Simulation summary

| crystal | space group | method | result |
|---|---|---|---|
| AuInO2 | P63/mmc, no. 194 | PET-OMat-S (machine-learned potential) | unit cell volume (8 atoms) 123.2 Å³; volume per atom 15.40 Å³ |
| La2CuSbS5 | Ima2 | r²SCAN | unit cell volume (Z = 4) 779.8 Å³ |
| Li2CaSiO4 | Cm | GGA-PBEsol | unit cell volume (48 atoms) 505.0 Å³ |
| cesium silver antimony chloride double perovskite | Fm-3m, no. 225 | revPBE | unit cell volume (40 atoms) 1365 Å³; volume per atom 34.13 Å³ |
| LaY2NC2 | P-3m1, no. 164 | HSE | unit cell volume 102.1 Å³; number of formula units Z 1 |
| In3Al2GaP6 | C2/m | BLYP | unit cell volume (Z = 2) 488.5 Å³ |
| 15R-silicon carbide | R3m, no. 160 | GGA-PBEsol | unit cell volume (hexagonal axes) 310.5 Å³; number of formula units Z 15 |
| Au3In3S3Te2Se | Cm, no. 8 | GGA-PBEsol | unit cell volume (Z = 2) 663.5 Å³ |